DFT results

amorphous Hf₀.₅₃La₀.₃₈Zr₀.₀₉O₀.₉₈₂N₀.₅₅₂ was studied in r2SCAN+rVV10 (remark: a learned potential made the glass; this method failed its lab check; its conductivities tend to be low), where its AF thermal conductivity at 300 K equals 0.729 W/m-K and its thermal diffusivity (300 K) equals 0.329 mm²/s.

Within SCAN, In3GaAs3P in P4/mmm (+1.2% biaxial strain in the (001) plane) is found to have a DOS within ~0.2 eV of E_F of 0.543 states/eV per atom.